DFT-HSE06 predicts that Cu2Te2Se (C2/m) (fixed Ag2Te2Se cell) has a lowest optical phonon at the zone centre (negative if imaginary) of -88.94 cm⁻¹. DFT-r2SCAN predicts that Fr3Mg2H7 (I4/mmm) has a nearest neighbours (Mg–H) of 1.92 Å and a nearest neighbours (Fr–H) of 3.07 Å. DFT-r2SCAN gives CuTiTe2 (P2_1/m) a volume of 24 Å³ per atom. DFT-r2SCAN gives YRh2In (Fm-3m) a unscreened plasma energy of free electrons of 3.04 eV, a lowest plasmon of 12.64 eV, a sunlight absorbed by an opaque piece of 43 %, a daylight through a 10 nm film of 29 % and a mean interband ε2 from 800 to 2500 nm of 43. DFT-PBEsol gives ordered Mg0.8Zn0.2Se0.2Te0.8 (I-4m2) a mean electron effective mass of 0.16 electron masses. DFT-r2SCAN gives Sc2Rh5P2 (101) (P4/mmm) (terminated by P over half a plane of Rh and ScRh) a work function of 4.7 eV. PBEsol+DMFT at 600 K, paramagnetic predicts that La3NiBSe7 (P6_3) (double counting: following, bands: pbesol, kelvin: 600) has a mass enhancement by DMFT of 2.12, an electronic heat capacity coefficient γ by DMFT, per formula unit of 11.9 mJ/(mol K²), a paramagnet's largest lasting local moment along one axis by DMFT of 0.74 μB and a largest instantaneous local moment along one axis by DMFT of 1.18 μB. r2SCAN shifted to the HSE06 gap gives Na3In3OsO8 (R-3m) a calculated onset above band gap of 0.23 eV, an onset of direct absorption at 10 per μm of 1.37 eV, a direct absorption at 589 nm of 0.00 per μm and an efficiency of an ideal solar cell 0.5 μm thick by direct absorption of 16.7 %. DFT-r2SCAN predicts that CdGa4As4S (R3m) has an electron Frohlich coupling of 0.096, an electron polaron binding of 3.3 meV, an electron polaron mass of 0.061 m_e, a hole Frohlich coupling of 0.268, a hole polaron binding of 9.2 meV and a hole polaron mass of 0.58 m_e. r2SCAN+rVV10 gives PtIn (P6/mmm) a formation energy of -0.6 eV per atom. DFT-PBEsol predicts that LiFeF6 (R-3) (sheared by +3.6% between the [0001] and [11-20] axes) has a lowest optical phonon at the zone centre (negative if imaginary) of 79.27 cm⁻¹. DFT-HSE06 gives MgCd2Cl6 (C2/m) a calculated band gap of 5.2 eV.